Formula  Symmetry  System  Functional  Remark  Result  experiment
rubidium potassium thallium chloride RbK2TlCl4  P2/m  -  vdW-DF-cx  doubtful  harmonic average of the effective mass of holes over crystal directions 1.775 m_0  -
BaIn<sub>4</sub>  C2/m, no. 12  -  r²SCAN  -  color coordinate L* 83; a* (CIELAB colour) 0.00; CIELAB b* -3; C*<sub>ab</sub> 3  -
PbSb2Te4  R-3m  -  rev-vdW-DF2  -  atomic volume 33.3 A^3/atom  -
RbEuI<sub>3</sub>  Cmcm, no. 63  300 K  r2SCAN+rVV10  -  lattice thermal conductivity along the a axis within a single 100 nm grain 0.49 W/mK; κ<sub>L</sub> ∥ b (within one 100 nm grain) 0.25 W/mK; lattice thermal conductivity κ<sub>L</sub> of an individual 100 nm crystallite along the c axis 0.57 W/mK  -
RbHg<sub>2</sub>InF<sub>8</sub>  P-1, no. 2  -  HSE06  -  calculated bandgap 3.92 eV  -
Na2AgPbF6  R3  -  r²SCAN  -  visible light transmission (VLT) through a 10 nm film 99 %; width of the hyperbolic region 0.00 eV; average interband contribution to Im(ε) in the 800–2500 nm range 3.0  -
La(NO<sub>3</sub>)<sub>3</sub>  P2<sub>1</sub>/c, no. 14  -  r2SCAN+rVV10 shifted to the HSE06 gap  -  refractive index along the b axis at 589 nm 1.65; refractive index for 589 nm light polarised at an angle of 36° to the a-axis 1.66; n(589 nm) at 40° from c 1.77  La(NO3)3 (phase not stated): refractive index 1.598 (at 589 nm)
Cu6AlSn  Pmm2  -  r²SCAN  -  absorption cross section per unit volume of a small sphere in water from 400 to 700 nm 22 μm²/μm³; absorption cross section per unit volume of a small sphere in water from 700 to 1350 nm 1.6 μm²/μm³  -
SrRh<sub>2</sub>Ge<sub>2</sub>  I4/mmm, no. 139  -  r2SCAN + spin-orbit coupling  The undoped crystal's own electrons and holes change the coefficient by 10 μV/K or more up to 10²¹ per cm³ at 300 K, up to 10²¹ at 600 K and up to 10²¹ at 900 K, and the second set's often at heavier doping and lower temperature too. Those values, of which some even have their sign reversed, hang on the overlap, and on giving electrons and holes the same relaxation time  a-axis Seebeck coefficient α<sub>a</sub> (undoped, T = 300 K) -4 μV K⁻¹; a-axis Seebeck coefficient α<sub>a</sub> (undoped, T = 600 K) -7 μV K⁻¹; a-axis Seebeck coefficient α<sub>a</sub> (undoped, T = 900 K) -8 μV K⁻¹; intrinsic Seebeck coefficient along the c axis at 300 K 2 μV K⁻¹; intrinsic Seebeck coefficient along the c axis at 600 K 4 μV K⁻¹; intrinsic Seebeck coefficient along the c axis at 900 K 5 μV K⁻¹  -
KLi<sub>2</sub>CuO<sub>2</sub>  I4/mmm, no. 139  -  SevenNet-l3i5 (machine-learned potential)  -  lowest zone-center optical phonon frequency (negative if imaginary) -89.55 cm⁻¹  -
thulium copper germanide TmCu2Ge2  I4/mmm  -  r²SCAN  -  absorptive part of the interband relative permittivity at 3 eV 13; absorptive part of the interband relative permittivity at 5 eV 10  -
HoAgPb  P63mc  holes  r2SCAN + spin-orbit coupling  The undoped crystal's own electrons and holes change the coefficient by 10 μV/K or more up to 10²⁰ per cm³ at 300 K, up to 10²¹ at 600 K and up to 10²¹ at 900 K, and the second set's often at heavier doping and lower temperature too. Those values, of which some even have their sign reversed, hang on the overlap, and on giving electrons and holes the same relaxation time. r2SCAN can close a real gap  thermopower at 300 K for a doping level of 1e+18 cm⁻³ -15 μV K⁻¹; thermopower at 300 K for a doping level of 1e+19 cm⁻³ -15 μV K⁻¹; thermopower at 300 K for a doping level of 1e+20 cm⁻³ -15 μV K⁻¹; thermopower at 300 K for a doping level of 1e+21 cm⁻³ 10 μV K⁻¹  -
W<sub>2</sub>VS<sub>4</sub>Se<sub>2</sub>  P3m1, no. 156  spin-restricted  SCAN+rVV10  doubtful: it includes the strain energy of another functional's geometry  ΔE with respect to the FM-initialized state 170.7 meV per V atom  -
wurtzite GaSb  -  Sb self-interstitial, optimal growth conditions for forming the defect  r2SCAN+rVV10 with HSE06 band edges  -  E<sub>f</sub>(q = +1, E<sub>F</sub> = E<sub>VBM</sub>) 2.83 eV; E<sub>f</sub>(q = 0, E<sub>F</sub> = E<sub>VBM</sub>) 3.06 eV; E<sub>f</sub>(q = -1, E<sub>F</sub> = E<sub>VBM</sub>) 3.66 eV; E<sub>f</sub>(q = -2, E<sub>F</sub> = E<sub>VBM</sub>) 5.20 eV; E<sub>f</sub>(q = -3, E<sub>F</sub> = E<sub>VBM</sub>) 5.59 eV  -
Y<sub>2</sub>Ti<sub>2</sub>O<sub>7</sub>  C2/m, no. 12  positive charge carriers (holes)  HSE06 + spin-orbit coupling  -  thermopower at 300 K for a doping level of 1e+18 cm⁻³ 622 μV K⁻¹; thermopower at 300 K for a doping level of 1e+19 cm⁻³ 424 μV K⁻¹; thermopower at 300 K for a doping level of 1e+20 cm⁻³ 238 μV K⁻¹; thermopower at 300 K for a doping level of 1e+21 cm⁻³ 120 μV K⁻¹  -
Cr(O<sub>2</sub>)F<sub>4</sub>  P-1, no. 2  -  r2SCAN+rVV10  -  net magnetization 0.00 μ_B/atom  -
Y6AlTe3Se2  C2/m  -  r2SCAN+rVV10  -  intraband plasma frequency 3.19 eV; rms Fermi velocity ⟨v_F²⟩^(1/2) 4.76 ×10⁵ m/s; ρλ 24.8 ×10⁻¹⁶ Ω m²; smallest intraband plasma frequency 2.27 eV; maximum plasma frequency 3.63 eV; product of resistivity and electron mean free path along the most favourable axis 19.3 ×10⁻¹⁶ Ω m²  -
B-Ta<sub>2</sub>O<sub>5</sub>  -  substitutional Ga impurity at the Ta site  HSE06  further charges may be stable  0–0 transition energy for electron capture starting from charge state -1 3.42 eV; reorganisation energy λ for electron capture by a centre of charge -1 1.79 eV; avg. phonon energy (e⁻ capture at q = -1) 50 meV; lower bound to the Huang-Rhys S factor for electron capture at a centre in charge state -1 35.5; classical electron capture barrier for charge state -1 0.37 eV; luminescence band maximum for radiative capture of an electron by the defect with charge -1 1.63 eV  -
rhombohedral C60 polymer (C)  -  -  r2SCAN+rVV10  -  n(C 2p) per atom summed over filled states 2.9; occupied C 2p band centre relative to the VBM -6.47 eV  -
Ba2 Cu1 O6 Te1  C2/m  -  PBE  it relaxed far from the starting structure  formation energy -1.77 eV atom⁻¹  -
Y<sub>4</sub>MnSe<sub>7</sub>  Cm, no. 8  -  r2SCAN+rVV10  -  bulk elastic modulus 68 GPa  -
Ca<sub>2</sub>Li<sub>2</sub>STeF<sub>2</sub>  P4mm, no. 99  -  GLLB-SC  -  m<sub>e</sub>* 0.47 m_0  -
ZrTaAlC  P63mc  -  PET-OMat-S (machine-learned potential)  -  lowest zone-center optical phonon frequency (negative if imaginary) 59.64 cm⁻¹  -
BaPtZn<sub>3</sub>  Cmcm, no. 63  -  r²SCAN  -  color coordinate L* 81; a* (CIELAB colour) 2; CIELAB b* 15; C*<sub>ab</sub> 15  -